Computed values

DFT (PBEsol) run on BaCu2 [Fd-3m] finished: Drude plasma energy (mean over directions) = 2.764 eV, resistivity times mean free path, ρλ (mean over directions) = 27.96 10⁻¹⁶ Ω m², Poisson's ratio (Hill average) = 0.352, longitudinal speed of sound in a polycrystal = 3.229 km/s, transverse speed of sound in a polycrystal = 1.542 km/s, elastic Debye temperature = 190.5 K
DFT (PBEsol) run on Ti3NbCu2 [P4/mmm] finished: Drude plasma energy (mean over directions) = 4.232 eV, Drude plasma energy (in the basal plane) = 4.563 eV, Drude plasma energy (along c) = 3.477 eV, resistivity times mean free path, ρλ (mean over directions) = 7.800 10⁻¹⁶ Ω m², resistivity times mean free path, ρλ (in the basal plane) = 6.406 10⁻¹⁶ Ω m², resistivity times mean free path, ρλ (along c) = 13.81 10⁻¹⁶ Ω m²